DFT results

Within r2SCAN+U, FeV2O6 (C2/m) is found to have an energy above hull (E_hull) of 13 meV atom⁻¹ and a crystal density of 4.13 g cm⁻³.